Simulation summary

formula; space group; theory; result
TaNI; P3m1, #156; vdW-DF-cx; unit-cell volume (Z = 4) 229.4 Å³
niobium manganese carbide (Nb3Mn2C); P4132, #213; DFT-r2SCAN; cell volume (24 atoms) 357.4 Å³
Cu4CdHgSn2Te8; Amm2; DFT-PBEsol; "conventional cell volume (32 atoms) 945.1 Å³; volume per atom 29.54 Å³"
Ca3PbTe4; Pmmm; r²SCAN+rVV10; "conventional cell volume 261.5 Å³; number of atoms in the cell 8"